First-principles data

- monoclinic GaLa₂Ge₆ (C2/m, #12): r²SCAN atomic volume 22.2 Å³/atom
- hexagonal Ga₉Ni₂K (P6̄2m, #189): r²SCAN calculated density 6.19 g/cm^3, energy above the lowest-energy combination of other phases 43 meV per atom, cohesive energy per atom 3.21 eV/atom, total DOS at the Fermi energy 0.34 per eV per atom
- Fe2OsBr8 (C2/m), 189Os Mössbauer spectrum: r2SCAN+rVV10 Os isomer shift relative to a ¹⁸⁹Ir source 1.42 mm/s
- orthorhombic FeCmO₃ (Pnma, #62): HSE06 calculated E_g^dir 3.66 eV, calculated band-gap energy (incl. SOC) 3.23 eV
- Cs3BiS3 (P213): r2SCAN+rVV10 atomic volume 38.1 Å³/atom
- NdTb (P63/mmc): r²SCAN calculated density 7.46 g/cm^3, total DOS at the Fermi energy 1.17 per eV per atom
- SrSi6N8 (Imm2), N vacancy, site 4c at 0.21 0 0.56: r2SCAN with HSE06 band edges (remark: further charges may be stable) ε(+2/+1) − E_v 0.24 eV, E_c − ε(+2/+1) 4.21 eV, ε(+1/0) − E_v 3.42 eV, E_c − ε(+1/0) 1.04 eV, ε(0/-1) − E_v 3.79 eV, E_c − ε(0/-1) 0.67 eV
- tetragonal SrLi₂P₂ (I4/mmm, #139): HSEsol atomic volume 17.9 Å³/atom
- rhombohedral Sc₃CeK₃Se₈ (R3̄m, #166): HSE06 calculated E_g^dir 1.95 eV, calculated band-gap energy (incl. SOC) 1.68 eV, calculated smallest same-k valence-to-conduction gap with SOC 1.79 eV
- tetragonal Rh₃MnLa₂P₄ (P4̄m2, #115): r²SCAN average Bader charge of La 1.59 e, average Bader charge of Mn 0.78 e, average Bader charge of Rh -0.45 e, average Bader charge of P -0.65 e
- Sr2AgCuSe2F2 (P-4m2): r2SCAN+SOC valence-band spin splitting Δ_v 0.00 meV, SOC-induced conduction-band spin splitting 0.00 meV
- monoclinic AlCdAgTe₃ (Cm, #8): r2SCAN+rVV10 and r2SCAN Froehlich coupling parameter of the electron polaron 0.274, electron-polaron binding energy E_b 6.4 meV, polaron-renormalized electron effective mass 0.14 m0, hole–LO-phonon Fröhlich coupling α_h 0.755, E_bind of the hole polaron 18 meV, average LO phonon energy 23 meV